Calculated properties

Compound  Symmetry  Theory  Energy offset between the first and second valence bands [eV]
monoclinic C$_{15}$H$_{17}$N$_3$O$_4$S  P2$_1$  r²SCAN+rVV10  0.00
tetragonal Sr$_8$Bi$_5$Cl  I$\bar{4}$  r²SCAN+rVV10  0.00
orthorhombic BaGeSe$_3$  Cmce  r²SCAN+rVV10  0.02
rhombohedral CeMgPN  R$\bar{3}$m  r2SCAN  0.00
orthorhombic Ca2ScAlS5  Cmc2_1  r2SCAN  0.00
monoclinic TaO(PO$_4$)  Cc  r2SCAN  0.17
rhombohedral Rb$_3$(B$_{12}$H$_{12}$)Cl  R$\bar{3}$m  r2SCAN  0.00
triclinic Cu$_2$InAlSe$_3$S  P1  r2SCAN  0.01
trigonal CaBe$_2$As$_2$  P$\bar{3}$m1  r2SCAN  0.00
BaAl2Ge2O8  P21/c  r2SCAN  0.00
monoclinic Sr$_6$ZnNb$_2$O$_{12}$  C2/m  r2SCAN  0.49
Ba2As3O6Br  P21/m  r2SCAN  0.06
SrHgZn2F8  I-4  r2SCAN  0.07
orthorhombic Cs$_2$SiAs$_2$  Ibam  r²SCAN+rVV10  0.69
monoclinic Na$_3$Ho$_2$ErS$_6$  C2/m  r2SCAN  0.00
orthorhombic CsKLiI$_3$  Cmcm  r²SCAN+rVV10  0.00
Mg2Ga2SeS4  P-3m1  r²SCAN+rVV10  0.00
Mg2PtO4  Imma  r2SCAN  0.46
cubic Cd$_3$BeS$_4$  P$\bar{4}$3m  r2SCAN  0.00
triclinic C$_{15}$H$_{17}$N$_3$O$_3$S  P$\bar{1}$  r²SCAN+rVV10  0.01
rhombohedral MgIn$_2$TiO$_6$  R3  r2SCAN  0.00
monoclinic Y$_3$NS$_3$  P2$_1$/c  r2SCAN  0.00
monoclinic YNb(PO$_4$)$_2$(SO$_4$)  Cc  r2SCAN  0.18
trigonal SrYIO$_6$  P$\bar{3}$1c  r2SCAN  0.00